With r2SCAN meta-GGA, we obtain for La4Cu (space group I4/m, No. 87) an electrons per atom (filled shells, La 5d) of 2.3, a band centre from the Fermi level (filled shells, La 5d) of -1.11 eV, an electrons per atom (filled shells, La 4f) of 0.1, a band centre from the Fermi level (filled shells, La 4f) of -0.88 eV, an electrons per atom (filled shells, Cu 3d) of 9.7 and a band centre from the Fermi level (filled shells, Cu 3d) of -3.02 eV.
Calculations on PbMg3SeTe3 (space group P3m1, No. 156) with HSE06 hybrid DFT yield a volume of 35 Å³ per atom.
Calculations on Bi3O3(PO4) (space group C2/m, No. 12) with r2SCAN meta-GGA yield an electron density of states mass of 0.62 m_e, an effective density of conduction states at 300 K of 1.2e+19 per cm³, a distance to the next conduction band of 0.67 eV, a hole mass of 4.2 m_e, a hole density of states mass of 4.8 m_e and an effective density of valence states at 300 K of 2.6e+20 per cm³.
With r²SCAN+rVV10, we obtain for Ba3AuAs (space group C2/m, No. 12) a volume of 37 Å³ per atom.
Calculations on TaMo6 (space group I4/mmm, No. 139) with r2SCAN meta-GGA yield an interband ε2 (0.5 eV) of 159, an interband ε2 (0.75 eV) of 57, an interband ε2 (1 eV) of 31, an interband ε2 (1.25 eV) of 31, an interband ε2 (1.5 eV) of 34 and an interband ε2 (2 eV) of 30.
Calculations on Cs2ZnNp2S6 (space group C2/m) with r²SCAN+rVV10 yield a sizes of spin moments (with spin-orbit coupling, Np) of 2.76 μB.
Calculations on AuSnSb (space group F-43m, No. 216) with DFT (PBEsol) yield a density of states within about 0.2 eV of the Fermi level of 0.359 states/eV per atom, a mean Fermi velocity of 6.620 10⁵ m/s, a shear modulus (Hill average) of 14.95 GPa, a Young's modulus (Hill average) of 42.19 GPa, a Poisson's ratio (Hill average) of 0.411 and a longitudinal speed of sound in a polycrystal of 3.216 km/s.
With r2SCAN meta-GGA, we obtain for BaPd4Si12 (space group Im-3) a mean Bader charge (Ba) of 1.22 e, a mean Bader charge (Pd) of -1.00 e and a mean Bader charge (Si) of 0.23 e.
With r2SCAN meta-GGA, we obtain for VMoNiIr (space group Pmmm, No. 47) a field gradient Vzz (V) of -1.99 ×10²¹ V/m², a field gradient's asymmetry (V) of 0.83, a quadrupole coupling size (V) of 2.50 MHz and a highest NQR line (V) of 0.497 MHz.
Calculations on rock-salt NbN(100) on a hexagonal TaB2(0001) substrate, fit 3 with r²SCAN+rVV10 yield a work of separation of 3.47 J/m², a shortest distance across of 2.14 Å and a contact potential of -1.72 eV.
Calculations on Cs5Ni2Fe3O10 (space group C2, No. 5) with r²SCAN+U yield a net magnetic moment of 0.0 μB per atom.
With HSE06 hybrid DFT, we obtain for a La-for-Hg substitution in Ag2HgSnTe2S2 (space group C2, No. 5) a transition level above valence band (+1/0) of 0.65 eV and a transition level below conduction band (+1/0) of 0.00 eV.
With DD-r²SCANH with spin-orbit coupling, we obtain for RuAl3 (space group P42/mnm, No. 136) a calculated band gap of 0.5 eV.
With HSE06 hybrid DFT, we obtain for Zr3S4Te2 (space group P-3m1) (at 3 GPa) a calculated band gap of 0.0 eV.
With r2SCAN meta-GGA, we obtain for Bi2(O2)F6 (space group P21/c) a mean Bader basin volume (Bi) of 17.4 Å³, a mean Bader basin volume (O) of 14.0 Å³ and a mean Bader basin volume (F) of 14.7 Å³.
Calculations on Hg3MoTe2F6 (space group C2/m, No. 12) with r²SCAN+U+rVV10 yield a mean Bader charge (Hg) of 0.45 e, a mean Bader charge (Mo) of 2.61 e, a mean Bader charge (Te) of 0.22 e and a mean Bader charge (F) of -0.74 e.